At the r2SCAN+U level, UVO5 (uranium vanadium oxide) [Pbcm] (at 300 K) shows an a-axis lattice thermal conductivity of a single 100 nm grain of 7.2 W/(m·K), a lattice thermal conductivity κL of an individual 100 nm crystallite along the b axis of 2.5 W/(m·K) and a lattice contribution to the thermal conductivity along c within one grain of size 100 nm of 5.0 W/(m·K).

According to r2SCAN, K2Mg(SeO3)2 [R-3m] (at 300 K) has an a-axis lattice thermal conductivity of a single 100 nm grain of 2.4 W/(m·K), a lattice thermal conductivity κL of an individual 100 nm crystallite along the b axis of 2.4 W/(m·K) and a lattice contribution to the thermal conductivity along c within one grain of size 100 nm of 1.1 W/(m·K).

At the r2SCAN+rVV10 level, Rb3Ce2YTe6 (rubidium cerium yttrium telluride) [C2/m] (at 300 K) shows an a-axis lattice thermal conductivity of a single 100 nm grain of 2.1 W/(m·K), a lattice thermal conductivity κL of an individual 100 nm crystallite along the b axis of 1.9 W/(m·K) and a lattice contribution to the thermal conductivity along c within one grain of size 100 nm of 1.4 W/(m·K).